| formula | symmetry | theory | remark | result |
|---|---|---|---|---|
| CsZn2I5 | C2, #5 | SevenNet-l3i5 (machine-learned potential) | - | cell volume (16 atoms) 744.4 Å³; volume per atom 46.52 Å³ |
| AuBe | P213, #198 | LDA | - | cell volume 98.95 Å³; number of atoms in the cell 8 |
| TiPtSi2 | P21/m, #11 | PET-MAD-S 1.6 (machine-learned potential) | doubtful: it relaxed to a cell whose proportions differ from the given one's by over 8% | cell volume (8 atoms) 129.8 Å³; volume per atom 16.23 Å³ |
| YAgS2 | P-421m | HSE06 | - | cell volume (8 atoms) 175.4 Å³ |
| SrAlInSnO6 | R3, #146 | PBEsol | - | cell volume (hexagonal axes) 430.9 Å³; number of formula units Z 3 |
| CuCrO2 | P63/mmc | r2SCAN+U | - | cell volume (8 atoms) 87.44 Å³ |
| CaTa4O11 | P6322, #182 | PBEsol | - | cell volume 409.9 Å³; number of formula units Z 2 |
| SnTi2O | Cmmm, #65 | MACE-MPA-0 (machine-learned potential) | - | cell volume (8 atoms) 129.8 Å³ |
| Re3Ag | Cmmm, #65 | vdW-DF-cx | - | cell volume (8 atoms) 122.9 Å³; volume per atom 15.36 Å³ |
| Ca2RhCuN | P4/mmm, #123 | HSE06 | - | cell volume (Z = 1) 93.75 Å³ |
| NaSbS2 | Fd-3m | r²SCAN | - | cell volume 1453 Å³; number of formula units Z 16 |
| TiTaNbRu3 | P4mm, #99 | PBEsol | - | cell volume (6 atoms) 90.35 Å³ |
| NaCl-type LaSe | - | PBEsol | - | cell volume 218.2 Å³; number of atoms in the cell 8; volume per atom 27.27 Å³ |
| Mo5Sb4 | I4/m | PBEsol | - | cell volume (Z = 2) 345.7 Å³ |
| LiAlSiO4 | P6422 | r2SCAN+rVV10 | - | cell volume (21 atoms) 268.8 Å³ |
| MoW2O9 | Cmmm, #65 | r2SCAN+rVV10 | - | cell volume (24 atoms) 356.3 Å³; volume per atom 14.84 Å³ |